Simulation summary

tetragonal Ga2 Sr1 Zn2 (I4/mmm, No. 139) by r2SCAN meta-GGA → electrons per atom (filled shells, Zn 3d) 10, band centre from the Fermi level (filled shells, Zn 3d) -7.40 eV, electrons per atom (filled shells, Ga 4s) 1.5, band centre from the Fermi level (filled shells, Ga 4s) -6.38 eV, electrons per atom (filled shells, Ga 4p) 3.1, band centre from the Fermi level (filled shells, Ga 4p) -2.38 eV
Mg2Pd5Si3 (Cmc21) by r2SCAN meta-GGA → electrons per atom (filled shells, Pd 4d) 9.4, band centre from the Fermi level (filled shells, Pd 4d) -3.94 eV, electrons per atom (filled shells, Si 3p) 3.1, band centre from the Fermi level (filled shells, Si 3p) -4.08 eV
tetragonal potassium tetraperoxotantalate (I-42m, No. 121) by r2SCAN meta-GGA → electrons per atom (filled shells, K 3p) 6.0, band centre from the valence band top (filled shells, K 3p) -12.11 eV, electrons per atom (filled shells, Ta 5d) 2.2, band centre from the valence band top (filled shells, Ta 5d) -3.77 eV, electrons per atom (filled shells, O 2p) 4.5, band centre from the valence band top (filled shells, O 2p) -3.31 eV
Ir2(SO4)3 (R-3) by r2SCAN meta-GGA → electrons per atom (filled shells, Ir 5d) 7.1, band centre from the valence band top (filled shells, Ir 5d) -2.08 eV, electrons per atom (filled shells, S 3p) 1.2, band centre from the valence band top (filled shells, S 3p) -8.28 eV, electrons per atom (filled shells, O 2p) 4.8, band centre from the valence band top (filled shells, O 2p) -5.12 eV
monoclinic H3 La1 Pd2 (Cc, No. 9) by r2SCAN meta-GGA → electrons per atom (filled shells, H 1s) 1.2, band centre from the valence band top (filled shells, H 1s) -5.06 eV
hexagonal C2 Nb4 P1 Sb1 (P-6m2, No. 187) by r2SCAN meta-GGA → electrons per atom (filled shells, Sb 5p) 3.4, band centre from the Fermi level (filled shells, Sb 5p) -3.97 eV, electrons per atom (filled shells, P 3p) 3.6, band centre from the Fermi level (filled shells, P 3p) -4.18 eV
TaNbW2 (F-43m) by r2SCAN meta-GGA → electrons per atom (filled shells, Ta 5d) 4.0, band centre from the Fermi level (filled shells, Ta 5d) -2.02 eV, electrons per atom (filled shells, Nb 4d) 4.3, band centre from the Fermi level (filled shells, Nb 4d) -2.07 eV, electrons per atom (filled shells, W 5d) 4.9, band centre from the Fermi level (filled shells, W 5d) -2.23 eV
Pd6Au5Te (Immm) by r2SCAN meta-GGA → electrons per atom (filled shells, Pd 4d) 9.4, band centre from the Fermi level (filled shells, Pd 4d) -2.62 eV, electrons per atom (filled shells, Au 5d) 9.8, band centre from the Fermi level (filled shells, Au 5d) -4.01 eV, electrons per atom (filled shells, Te 5s) 1.7, band centre from the Fermi level (filled shells, Te 5s) -12.87 eV
orthorhombic Cl5 Hg1 Li1 Na2 (Cmc2_1, No. 36) by r²SCAN+rVV10 → electrons per atom (filled shells, Hg 5d) 10, band centre from the valence band top (filled shells, Hg 5d) -5.35 eV, electrons per atom (filled shells, Cl 3p) 5.7, band centre from the valence band top (filled shells, Cl 3p) -1.77 eV
cubic Nb6 Ru1 Zn1 (Pm-3, No. 200) by r2SCAN meta-GGA → electrons per atom (filled shells, Nb 4d) 4.3, band centre from the Fermi level (filled shells, Nb 4d) -2.08 eV, electrons per atom (filled shells, Ru 4d) 7.2, band centre from the Fermi level (filled shells, Ru 4d) -2.70 eV, electrons per atom (filled shells, Zn 3d) 9.9, band centre from the Fermi level (filled shells, Zn 3d) -7.11 eV
orthorhombic Au1 Gd1 Pb1 Te3 (Cmcm, No. 63) by r²SCAN+rVV10 → electrons per atom (filled shells, Au 5d) 9.7, band centre from the valence band top (filled shells, Au 5d) -4.42 eV, electrons per atom (filled shells, Te 5s) 1.8, band centre from the valence band top (filled shells, Te 5s) -11.31 eV, electrons per atom (filled shells, Te 5p) 4.5, band centre from the valence band top (filled shells, Te 5p) -2.73 eV
orthorhombic C4 Mn1 Sc3 (Immm, No. 71) by r2SCAN meta-GGA → electrons per atom (filled shells, Sc 3d) 1.8, band centre from the Fermi level (filled shells, Sc 3d) -2.85 eV, electrons per atom (filled shells, Mn 3d) 5.6, band centre from the Fermi level (filled shells, Mn 3d) -2.63 eV, electrons per atom (filled shells, C 2p) 3.4, band centre from the Fermi level (filled shells, C 2p) -4.25 eV
orthorhombic As1 Rh2 Sn1 (Pmn2_1, No. 31) by r2SCAN meta-GGA → electrons per atom (filled shells, Rh 4d) 8.4, band centre from the Fermi level (filled shells, Rh 4d) -2.79 eV, electrons per atom (filled shells, Sn 5s) 1.4, band centre from the Fermi level (filled shells, Sn 5s) -7.95 eV, electrons per atom (filled shells, Sn 5p) 2.5, band centre from the Fermi level (filled shells, Sn 5p) -3.64 eV
triclinic C16H22La2O14P4 (P-1, No. 2) by r²SCAN+rVV10 → electrons per atom (filled shells, C 2p) 3.0, band centre from the valence band top (filled shells, C 2p) -4.45 eV, electrons per atom (filled shells, P 3p) 1.3, band centre from the valence band top (filled shells, P 3p) -5.63 eV, electrons per atom (filled shells, O 2p) 4.9, band centre from the valence band top (filled shells, O 2p) -3.38 eV
monoclinic La1 Pd2 Sn2 (P2_1/m, No. 11) by r2SCAN meta-GGA → electrons per atom (filled shells, Sn 5s) 1.4, band centre from the Fermi level (filled shells, Sn 5s) -7.66 eV, electrons per atom (filled shells, Sn 5p) 2.7, band centre from the Fermi level (filled shells, Sn 5p) -2.85 eV
orthorhombic Pd3 Zn4 (Immm, No. 71) by r2SCAN meta-GGA → electrons per atom (filled shells, Pd 4d) 9.6, band centre from the Fermi level (filled shells, Pd 4d) -3.31 eV, electrons per atom (filled shells, Zn 3d) 10, band centre from the Fermi level (filled shells, Zn 3d) -7.55 eV
cubic Gd3 I3 Si1 (I4_132, No. 214) by r²SCAN+rVV10 → electrons per atom (filled shells, Gd 5d) 2.2, band centre from the Fermi level (filled shells, Gd 5d) -3.04 eV, electrons per atom (filled shells, Gd 4f) 7.0, band centre from the Fermi level (filled shells, Gd 4f) -6.15 eV, electrons per atom (filled shells, Si 3p) 3.1, band centre from the Fermi level (filled shells, Si 3p) -2.15 eV
BaYAuSe3 (Pnma) by r²SCAN+rVV10 → electrons per atom (filled shells, Ba 5p) 6.0, band centre from the valence band top (filled shells, Ba 5p) -13.10 eV, electrons per atom (filled shells, Y 4d) 1.9, electrons per atom (filled shells, Au 5d) 9.7, band centre from the valence band top (filled shells, Au 5d) -3.85 eV, electrons per atom (filled shells, Se 4p) 4.9
monoclinic Al1 S1 Se2 Y4 (P2/m, No. 10) by r2SCAN meta-GGA → electrons per atom (filled shells, S 3p) 4.7, band centre from the Fermi level (filled shells, S 3p) -5.13 eV
monoclinic Po1 Rb2 Se4 (C2/m, No. 12) by r²SCAN+rVV10 → electrons per atom (filled shells, Rb 4p) 6.0, band centre from the valence band top (filled shells, Rb 4p) -10.89 eV, electrons per atom (filled shells, Po 6p) 3.7, band centre from the valence band top (filled shells, Po 6p) -2.58 eV, electrons per atom (filled shells, Se 4p) 4.5, band centre from the valence band top (filled shells, Se 4p) -2.49 eV
β-lithium boron nitride by r2SCAN meta-GGA → electrons per atom (filled shells, B 2p) 1.6, band centre from the valence band top (filled shells, B 2p) -3.31 eV, electrons per atom (filled shells, N 2p) 4.5, band centre from the valence band top (filled shells, N 2p) -2.37 eV
hexagonal As3 Au1 Ca2 Zn2 (P6_3/mmc, No. 194) by r2SCAN meta-GGA → electrons per atom (filled shells, As 4p) 4.7, band centre from the Fermi level (filled shells, As 4p) -3.55 eV
hexagonal strontium hydroxychloride (P6_3mc, No. 186) by r2SCAN meta-GGA → electrons per atom (filled shells, O 2p) 5.2, band centre from the valence band top (filled shells, O 2p) -1.15 eV, electrons per atom (filled shells, H 1s) 0.3, band centre from the valence band top (filled shells, H 1s) -3.90 eV, electrons per atom (filled shells, Cl 3p) 5.8, band centre from the valence band top (filled shells, Cl 3p) -1.04 eV
orthorhombic Ag1 Al2 Ga1 Sr1 (Imm2, No. 44) by r2SCAN meta-GGA → electrons per atom (filled shells, Ag 4d) 9.7, band centre from the Fermi level (filled shells, Ag 4d) -5.23 eV, electrons per atom (filled shells, Ga 4s) 1.2, band centre from the Fermi level (filled shells, Ga 4s) -6.59 eV, electrons per atom (filled shells, Ga 4p) 2.7, band centre from the Fermi level (filled shells, Ga 4p) -2.36 eV
Nb4Rh5As5 (I-4) by r2SCAN meta-GGA → electrons per atom (filled shells, As 4p) 3.6, band centre from the valence band top (filled shells, As 4p) -3.34 eV
monoclinic Mg2 Pd3 (C2/m, No. 12) by r2SCAN meta-GGA → electrons per atom (filled shells, Pd 4d) 9.6, band centre from the Fermi level (filled shells, Pd 4d) -2.84 eV
tetragonal Ga3 Lu5 O1 (I4/mcm, No. 140) by r2SCAN meta-GGA → electrons per atom (filled shells, Lu 5d) 1.8, band centre from the Fermi level (filled shells, Lu 5d) -2.66 eV, electrons per atom (filled shells, Lu 4f) 14, band centre from the Fermi level (filled shells, Lu 4f) -5.26 eV, electrons per atom (filled shells, Ga 4s) 1.1, band centre from the Fermi level (filled shells, Ga 4s) -6.50 eV
trigonal Ba6 Pt1 Rh2 (P-31m, No. 162) by r2SCAN meta-GGA → electrons per atom (filled shells, Ba 5p) 6.0, band centre from the Fermi level (filled shells, Ba 5p) -13.88 eV, electrons per atom (filled shells, Rh 4d) 9.1, band centre from the Fermi level (filled shells, Rh 4d) -1.54 eV, electrons per atom (filled shells, Pt 5d) 9.6, band centre from the Fermi level (filled shells, Pt 5d) -2.63 eV
orthorhombic Ce3 Pb3 Sn4 (Cmmm, No. 65) by r2SCAN meta-GGA → electrons per atom (filled shells, Ce 5d) 2.3, band centre from the Fermi level (filled shells, Ce 5d) -2.27 eV, electrons per atom (filled shells, Ce 4f) 1.2, band centre from the Fermi level (filled shells, Ce 4f) -0.39 eV, electrons per atom (filled shells, Pb 6s) 1.6, band centre from the Fermi level (filled shells, Pb 6s) -8.48 eV
tetragonal Rh1 Ru1 Ti1 Zn1 (P4mm, No. 99) by r2SCAN meta-GGA → electrons per atom (filled shells, Zn 3d) 10, band centre from the Fermi level (filled shells, Zn 3d) -6.88 eV
orthorhombic Ca6 Mg1 Ni2 (Immm, No. 71) by r2SCAN meta-GGA → electrons per atom (filled shells, Ni 3d) 9.2, band centre from the Fermi level (filled shells, Ni 3d) -1.41 eV
triclinic K4Na2Pd(HIO6)2·8H2O (P-1, No. 2) by r2SCAN meta-GGA → electrons per atom (filled shells, I 5p) 1.5, band centre from the valence band top (filled shells, I 5p) -6.82 eV, electrons per atom (filled shells, O 2p) 5.0, band centre from the valence band top (filled shells, O 2p) -3.76 eV